compound	symmetry	theory	remark	total spin moment per formula unit [μB]
Co2MnGe	I4/mmm	DFT-r2SCAN	another spin order may be lower	5.02
FeSi-type MnSi	-	vdW-DF3-opt2	-	0.9
InY3Ge	Fmm2	DFT-r2SCAN	-	0.28
Bi2Se2S	R-3m	r2SCAN+D4	-	0.00
CuLiO2	C2/m	r2SCAN+U	-	0.00
CoPd2Zr	P4/mmm	MS2	-	0.83
Ta6HfMg3O20	Cmmm	DFT-HSE06	-	0.00
Cs2YF5	P4/mmm	DFT-r2SCAN	-	0.00
VPb2O2F5	P-1	DFT-r2SCAN	-	0.00
Ga16Cd15PbO16N16	P1	DFT-HSE06	-	0.00
Fe3Pd2Pt4Ni3	P2/m	DFT-r2SCAN	another spin order may be lower	14.99
AlCo6Rh	P-6m2	DFT-PBEsol	another spin order may be lower	9.21
NbGa2	Fddd	DFT-r2SCAN	-	0.00
MnFe3	P63/mmc	TM	-	11.81
BiMg2CsTe	Pnma	HSE06+D3	-	0.00
MoSc2O6	P42/mnm	DFT-HSE06	-	0.00
Mg2Y2O5	P-1	DFT-r2SCAN	-	0.00
CsCl-type AuHo	-	DFT-r2SCAN	4f moments left out	0.00
Al2Cu2Sr3	Pbcm	DFT-r2SCAN	-	0.27
tetragonal Cu2S	-	DFT-r2SCAN	-	0.00
NiPt5	Pm	PBEsol+SOC	another spin order may be lower	1.42
TaTiC	P21/m	DFT-r2SCAN	-	0.00
SnOS	Pca21	r2SCAN+rVV10	-	0.00
double perovskite MgLaNaTeO6	-	HSE06+D3	-	0.00
Rh2ZnO5	P-1	DFT-r2SCAN	-	0.00
CoPO4	C2221	r2SCAN+U	-	0.00
VMo3N	P4/nmm	DFT-r2SCAN	-	0.00
ZnCu2Ca4Si3	P21/m	DFT-r2SCAN	-	0.42
Pt3Fe	P63/mmc	DFT-HSE06	-	5.24
ZnCrF6	R-3	r2SCAN+rVV10	-	2.0
Cs2NiFe(CN)6	Fm-3m	r2SCAN+rVV10	-	2.00
AlTaCo2	Fm-3m	DFT-r2SCAN	-	2.0